Compound; Space group; Functional; Remark; Result
YScInN3; Imm2; r2SCAN+rVV10; -; volume of the unit cell (12 atoms) 154.6 Å³
BaSrF2; No. 12; DFT (r2SCAN); -; "volume of the unit cell 227.2 Å³; number of formula units Z 2"
C9H11N3O2; No. 2; r2SCAN+rVV10; -; volume of the unit cell (50 atoms) 437.0 Å³
Pr4NiIn; No. 216; DFT (PBE); -; "volume of the unit cell 2806 Å³; number of formula units Z 16"
Mo5Al3; No. 140; DFT (PBEsol); -; "volume of the unit cell (32 atoms) 481.3 Å³; volume per atom 15.04 Å³"
Pb3CoNb2O9; Cm; PBE+U; -; volume of the unit cell (Z = 2) 425.7 Å³
CoCu3In4; P4/mmm; MACE-MPA-0 (machine-learned potential); doubtful: it relaxed to a cell whose proportions differ from the given one's by over 8%; volume of the unit cell (Z = 1) 135.6 Å³
Sc3MoN5; No. 12; DFT (r2SCAN); -; volume of the unit cell (36 atoms) 442.4 Å³
Ag2In2TeS3; C2; DFT (LDA); -; volume of the unit cell (16 atoms) 404.6 Å³
PdCo2Sn4; No. 166; DFT (r2SCAN); -; "volume of the unit cell (hexagonal axes) 394.7 Å³; number of formula units Z 3"
Nb3CuAu2Zn6; Cmmm; vdW-DF2; -; "volume of the unit cell 413.6 Å³; number of atoms in the cell 24"
Nb3FeB7; No. 63; DFT (r2SCAN); -; "volume of the unit cell (Z = 4) 397.8 Å³; volume per atom 9.040 Å³"
Ga7P7H3Cl3; C2/m; r2SCAN+rVV10; -; "volume of the unit cell 1594 Å³; number of formula units Z 4; volume per atom 19.93 Å³"
brookite TiO2; Pbca; GFN1-xTB (tight binding); -; "volume of the unit cell 230.6 Å³; number of atoms in the cell 24"
Sn4Si3GeO16; No. 25; MACE-MPA-0+D3(BJ) (machine-learned potential); -; "volume of the unit cell 248.1 Å³; number of formula units Z 1"
HfZrO4; No. 12; PET-OMat-S (machine-learned potential); -; volume of the unit cell (24 atoms) 344.8 Å³
CoS; P4/nmm; r2SCAN+rVV10; -; "volume of the unit cell (4 atoms) 62.68 Å³; volume per atom 15.67 Å³"
PtHg; No. 123; AM05; -; "volume of the unit cell 34.18 Å³; number of formula units Z 1"
Sc2TeS2; No. 71; DFT (r2SCAN); -; "volume of the unit cell (10 atoms) 252.0 Å³; volume per atom 25.20 Å³"
Ba3Sr; No. 225; DFT (PBE); -; "volume of the unit cell 974.6 Å³; number of atoms in the cell 16"
La2NiSi; Amm2; DFT (r2SCAN); -; "volume of the unit cell (8 atoms) 193.4 Å³; volume per atom 24.18 Å³"
Zr2Se3S3; No. 6; HSE06+D3; -; volume of the unit cell (8 atoms) 170.2 Å³
cubic K3AlF6; -; r2SCAN+rVV10; -; volume of the unit cell (40 atoms) 612.8 Å³
millerite (NiS); -; DFT (PBE); -; volume of the unit cell (hexagonal axes, 18 atoms) 249.5 Å³